DFT results

## As1 Se1 Zr3 (Pnma, orthorhombic), (013) face
RPBE results
RPBE-calculated carbon adsorption energy ΔE_C*: 0.98 eV
RPBE-calculated oxygen adsorption energy ΔE_O*: -2.78 eV
RPBE adsorption energy of C relative to that of O: 3.76 eV